Computed values

HSEsol run on Rh₇Ag (Fm3̄m), -1.2% biaxial strain in the (001) plane finished: electronic density of states near the Fermi level (within about 0.2 eV) = 0.862 states/eV per atom, strain energy E_s = 4.707 meV/atom, average in-plane normal stress (+ tensile, − compressive) = -4.940 GPa
PBEsol run on CaCd₂AsSb (P3m1) finished: mean atomic volume = 25.7 Å³/atom
r2SCAN+rVV10 run on C4H16As2N2O8 (P21/c) finished: E_form = -0.70 eV per atom
r2SCAN run on Rb₂RuBr₆ (Fm3̄m) finished: E_form = -1.29 eV per atom